Simulation summary

Y2ScN3 in P-3m1 by derived from AMSET without the carriers' screening of phonons (r2SCAN's bands fitted to HSE06's, with spin-orbit coupling), and from the phonons' Boltzmann equation (r2SCAN) -> n-type zT_max at 900 K with κ_lat extrapolated from 300 K 0.365